First-principles data

| crystal | space group | case | observed | method | remark | result |
|---|---|---|---|---|---|---|
| hexagonal Cd₃BeTe₄ | No. 186 | - | - | r²SCAN+rVV10 | - | net spin moment 0.00 μB/atom |
| rhombohedral Pt₂AgAu | No. 160 | - | - | r²SCAN | - | cell volume per atom 16.2 A^3/atom |
| monoclinic CsHSO₄ | - | - | - | r²SCAN | - | Cs-site Vzz -2.54 ×10²¹ V/m²; η of the EFG at Cs 0.88; Cs quadrupolar coupling constant CQ (absolute value) 0.211 MHz; highest nuclear quadrupole resonance frequency of cesium 0.041 MHz; H-site Vzz 2.57 ×10²¹ V/m²; η of the EFG at H 0.15 |
| BiSbAs2 | R3m | - | - | LDA | - | cell volume per atom 26.7 A^3/atom |
| orthorhombic BaZn₂Sb₂ | No. 62 | - | - | HSE06 + spin-orbit coupling | - | undoped thermopower S at 300 K with relaxation time inversely proportional to the DOS -13 uV/K; undoped thermopower S at 600 K with relaxation time inversely proportional to the DOS -47 uV/K; undoped thermopower S at 900 K with relaxation time inversely proportional to the DOS -54 uV/K |
| monoclinic UReO₆ | No. 14 | - | - | r²SCAN+rVV10 | - | cell volume per atom 14.7 A^3/atom |
| hexagonal RhPdAs | No. 189 | -2% [0001] uniaxial strain | - | r²SCAN | - | cell volume per atom 14.8 A^3/atom |
| monoclinic SiSn | No. 8 | - | - | GGA-PBEsol | - | lowest zone-centre optic mode frequency (negative when imaginary) 40.21 cm^-1 |
| monoclinic Li₃ScAt₆ | No. 12 | - | - | r²SCAN+rVV10 | - | formation enthalpy -1.13 eV per atom |
| orthorhombic Pt₄Sb | No. 74 | - | - | r²SCAN | - | unscreened Drude plasma energy 3.42 eV; smallest eigenvalue of the unscreened plasma frequency tensor 2.87 eV; lowest plasmon energy 13.49 eV; −Re(ε)/Im(ε) at a wavelength of 633 nm 0.06; solar absorptance at zero transmittance 38 %; T_vis of a 10 nm film 15 % |
| rhombohedral Ta₂CoIr₃ | No. 166 | - | - | GGA-PBEsol | - | theoretical bandgap 0.00 eV |
| cubic YC | No. 225 | - | - | r²SCAN | - | density of states within about 0.2 eV of the Fermi energy 0.794 states/eV per atom; mean magnitude of the group velocity on the Fermi surface 5.591 10⁵ m/s; energy relative to the Cmcm phase -52.52 meV/atom |
| trigonal Ir₄S₃OCl₄ | No. 156 | - | - | BEEF-vdW | doubtful: it relaxed to a cell whose proportions differ from the given one's by over 8% | formation enthalpy -0.39 eV per atom |
| cubic Y₄Ir₇Si₆ | No. 229 | - | - | r²SCAN | - | rms electron velocity at the Fermi level 3.40 10⁵ m/s; plasma energy along the a direction 2.61 eV; plasma frequency for light polarized along b 2.61 eV; unscreened plasma frequency along c 2.61 eV |
| triclinic AlGaNP | No. 1 | +0.75% [100] uniaxial strain | - | r²SCAN | without LO-TO splitting | highest phonon wavenumber at q = 0 (without LO–TO splitting) 673 cm^-1 |
| film of CaWO₄(001) (I4₁/a) on SrTe(100) (Fm3̄m) | - | - | - | r²SCAN+rVV10 | - | work of separation 0.419 J/m^2; minimum interfacial distance 2.42 Å; interface dipole -0.183 eV |
| tetragonal MnFe₃Co₄ | No. 123 | - | - | r²SCAN + spin-orbit coupling | - | local orbital moment on Co for spin quantisation along the c axis 0.056 μB; orbital magnetic moment of cobalt with spins along the a axis 0.056 μB |
| orthorhombic AgTaS₃ | No. 63 | temperature: 300 K | - | r²SCAN | - | frequency at 50% cumulative lattice thermal conductivity 94 cm^-1; frequency at 90% cumulative lattice thermal conductivity 237 cm^-1 |
| rhombohedral K₄BeAs₂ | No. 166 | - | - | r²SCAN+rVV10 | - | pressure derivative of the band gap 155 meV/GPa; theoretical volume deformation potential of the band gap aV -2.84 eV; theoretical volume deformation potential of the minimum direct band gap -2.94 eV; inverse volume compressibility 18.3 GPa |
| Ag2MnSnTe4 | I-42m | - | - | r²SCAN+rVV10 | - | K/G 3.61; vl 3.23 km/s; shear wave velocity 1.45 km/s; Debye-averaged speed of sound 1.64 km/s; θ_Debye 153 K; minimum phonon thermal conductivity 0.34 W m-1 K-1 |
| PrB3O6 | C2/c | - | - | r²SCAN | 4f levels left out | distance to the convex hull 0.0 meV/atom; mass per unit volume 4.33 g/cm³ |
| orthorhombic Ti₄InN | No. 63 | - | - | r²SCAN | - | Ti 3d contribution to N(EF) in states per eV per Ti atom 0.81; In 5s contribution to N(EF) in states per eV per In atom 0.010; In 5p contribution to N(EF) in states per eV per In atom 0.12; N 2p contribution to N(EF) in states per eV per N atom 0.047 |
| orthorhombic RbNaPtS₂ | No. 36 | - | - | r²SCAN | - | electron effective mass 0.77 m_0 |
| tetragonal Sr₂TcO₄ | No. 139 | - | - | r²SCAN | - | rms displacement of Sr along c at 298 K 0.067 Å; square root of the mean-square displacement (MSD) of Sr along an axis normal to c at 298 K 0.087 Å; rms displacement of Tc along c at 298 K 0.059 Å; square root of the mean-square displacement (MSD) of Tc along an axis normal to c at 298 K 0.049 Å; rms displacement of O along c at 298 K 0.087 Å; square root of the mean-square displacement (MSD) of O along an axis normal to c at 298 K 0.094 Å |
| tetragonal CaCrF₄ | No. 140 | temperature: 600 K | - | r²SCAN+U | - | median phonon mean free path for heat conduction 11 nm; median vg of heat-carrying phonons 3.0 km/s; median phonon scattering time for heat-carrying modes 2.7 ps |
| K2MoBr5Cl | C2 | - | - | r²SCAN+U+rVV10 shifted to the HSE06 gap | - | static refractive index n(0) 2.07; electronic dielectric constant 4.30; optical constant n at 589 nm 2.07; birefringence Δn at long wavelengths 0.200; birefringence at a wavelength of 589 nm 0.155; absorption threshold for vertical transitions at α = 1 μm⁻¹ 1.38 eV |
| LaFe4Si | Cmmm | - | - | r²SCAN | - | La 5d PDOS per atom integrated over occupied states 2.6; occupied La 5d band center relative to the Fermi level -2.65 eV; La 4f PDOS per atom integrated over occupied states 0.2; occupied La 4f band center relative to the Fermi level -1.86 eV; Fe 3d PDOS per atom integrated over occupied states 6.7; occupied Fe 3d band center relative to the Fermi level -2.54 eV |
| K3OAt | Pm-3m | - | - | r²SCAN+rVV10 | - | distance to the convex hull 0.0 meV/atom; mass per unit volume 3.83 g/cm³; formation enthalpy with spin-orbit coupling -1.314 eV per atom |
| cubic Ca₃Fe₄P₄ | No. 217 | - | - | r²SCAN | - | maximum local spin magnetic moment μ_spin within a sphere 2.28 μB; altermagnetic stabilisation energy, min E_other − min EAM -154 meV per magnetic atom |
| trigonal GaAl₃As₂Bi₂ | No. 156 | fixed GaAl₃As₂Sb₂ cell | - | HSE | - | lowest zone-centre optic mode frequency (negative when imaginary) 30.73 cm^-1 |
| sinhalite (MgAlBO₄) | - | p-type transport | - | r²SCAN + spin-orbit coupling | - | thermopower S with 1e+18 carriers/cm³ at 600 K 779 uV/K; thermopower S with 1e+19 carriers/cm³ at 600 K 581 uV/K; thermopower S with 1e+20 carriers/cm³ at 600 K 383 uV/K; thermopower S with 1e+21 carriers/cm³ at 600 K 190 uV/K |
| CdGa₂O₄ spinel | - | - | density 6.62 g/cm³ (spinel, X-ray density) | r²SCAN | - | mass per unit volume 6.57 g/cm³; energy above the lowest-energy combination of other phases -12 meV/atom; energy of cohesion 4.45 eV per atom |